Calculated properties

| Compound | Space group | Method | Result |
|---|---|---|---|
| Zn₂PtO₄ | Cmmm, orthorhombic | r²SCAN | unit cell volume 160.3 Å³; number of atoms in the cell 14; volume per atom 11.45 Å³ |
| K₂PtC₂ | P3̄m1, trigonal | PET-OMat-S+D3(BJ) (machine-learned potential) | cell volume 117.4 Å³; number of formula units Z 1 |
| RbNbB₂O₆ | Pmn2₁, orthorhombic | r²SCAN | volume of the conventional unit cell 281.4 Å³; number of formula units Z 2 |
| MgZnO2 | Cm | PBEsol | unit-cell volume 284.6 Å³; number of atoms in the cell 24 |